compound  space group  theory  remark  total spin moment [μB per formula unit]
LuCo2Ni  P4/mmm  LDA  another spin order may be lower  2.49
Nd4O7Se3Si2  I41/amd, #141  r2SCAN  4f moments left out  0.00
Mn3RuN  P-4m2  PBEsol  the magnetic order is undecided  0.00
EuCl3  P63/m  HSE06  -  6.0
Ge2Ni2P  P21/m, #11  PBEsol  -  0.00
LiPd2Al4  R-3m  r2SCAN  -  0.00
I12K4OTi4  Cm, #8  r2SCAN+U+rVV10  -  0.00
AsBSi2  R3m, #160  r2SCAN+rVV10  -  0.00
Pd3Si3Zr  Cmcm, #63  PBE  -  0.00
CoFeGa2Mo2V2  P-4m2, #115  PBEsol  another spin order may be lower  3.06
monoclinic CoSb2  P21/c  r2SCAN  -  0.00
Ag6Au7  R-3m, #166  r2SCAN+rVV10  -  0.00